{"formula": "MgCd₂ZnS₄", "sg": "P4̄2m, tetragonal", "xc": "PET-OMAD-S (machine-learned potential)", "unit cell volume (8 atoms) [Å³]": 181.6}
{"formula": "Ruddlesden-Popper Ba₂SnO₄", "xc": "r²SCAN+rVV10", "unit cell volume (Z = 2) [Å³]": 227.5, "volume per atom [Å³]": 16.25}
{"formula": "LaRuC₂", "sg": "Amm2, orthorhombic", "xc": "DFT-PBEsol", "unit cell volume [Å³]": 118.4, "number of formula units Z": 2}
{"formula": "Cs6H2BrF3", "sg": "C2/m", "xc": "r²SCAN+rVV10", "unit cell volume (Z = 2) [Å³]": 753.8}
{"formula": "Pb₆S₅", "sg": "C2/m, monoclinic", "xc": "PET-OMat-S (machine-learned potential)", "unit cell volume (Z = 2) [Å³]": 620.5}
{"formula": "Dy₂SiTe", "sg": "Pm, monoclinic", "xc": "DFT-r2SCAN", "unit cell volume [Å³]": 436.2, "number of formula units Z": 4}
{"formula": "Mn2GeO4", "sg": "Pbam", "xc": "r²SCAN+U", "unit cell volume (14 atoms) [Å³]": 144.5}
{"formula": "Nb12BiSb3", "sg": "Fm-3", "xc": "DFT-PBEsol", "unit cell volume [Å³]": 1159, "number of formula units Z": 4, "volume per atom [Å³]": 18.12}